## Ba2(BO3)I (space group P-3m1)
r2SCAN shifted to the HSE06 gap results
refractive index for 589 nm light polarised normal to the c axis: 1.84
refractive index at 589 nm for light polarized along c: 1.81